DFT results

[HSE06] Cs2RbHg3F12 (space group C2): largest sphere-integrated Hg moment magnitude = 0.33 Bohr magnetons, largest sphere-integrated F moment magnitude = 0.18 Bohr magnetons
[HSE06+SOC] tetragonal TaCuAg2Te4 (space group P-42m), p-type carriers: (PF/τ)_max (300 K) = 6.0 ×10¹⁰ W/(m K² s), (PF/τ)_max (600 K) = 19 ×10¹⁰ W/(m K² s), (PF/τ)_max (900 K) = 31 ×10¹⁰ W/(m K² s)